{"formula": "CaZn₂F₆", "sg": "#162", "case": "electron carriers", "xc": "r2SCAN + spin-orbit coupling", "Seebeck coefficient S at T = 600 K and doping concentration 1e+18 cm⁻³ [μV/K]": -506, "Seebeck coefficient S at T = 600 K and doping concentration 1e+19 cm⁻³ [μV/K]": -310, "Seebeck coefficient S at T = 600 K and doping concentration 1e+20 cm⁻³ [μV/K]": -133}
{"formula": "AgCuFeF₆", "sg": "#15", "xc": "HSE06 hybrid DFT", "magnitude of the largest Fe magnetic moment within atomic spheres [μB]": 4.07, "magnitude of the largest Cu magnetic moment within atomic spheres [μB]": 0.82, "magnitude of the largest F magnetic moment within atomic spheres [μB]": 0.12}
{"formula": "Fe₇Ni₂", "sg": "#164", "xc": "BEEF-vdW", "net magnetic moment μ [μB per atom]": 2.16}
{"formula": "Pu₂BrF₄", "sg": "#166", "xc": "r2SCAN+U", "Re εr at 633 nm wavelength": 3.9, "ε″(633 nm)": 0.20}
{"formula": "AcInF₆", "sg": "#225", "xc": "r2SCAN meta-GGA", "calculated lowest direct bandgap [eV]": 6.78, "calculated Eg (with SOC) [eV]": 6.32}
{"formula": "MnFeB₂", "sg": "#31", "xc": "r2SCAN meta-GGA", "lightness (L*)": 78, "colour parameter a*": 1, "yellowness (b*)": 6, "metric chroma C*ab": 6}
{"formula": "Si₇C₅Ge₂", "sg": "#160", "case": "P = 2 GPa", "xc": "GFN1-xTB (tight binding)", "volume [Å³ per atom]": 14.4}
{"formula": "Au₂As", "sg": "#225", "xc": "MS1", "volume [Å³ per atom]": 19.6}